DFT results

## ordered CaSe0.25S0.75 in Pm-3m, no. 221
diffusion Monte Carlo on cohesion (with LDA's fixed nodes, against r2SCAN) results
correction by diffusion Monte Carlo to the cohesive energy: -0.17 eV per atom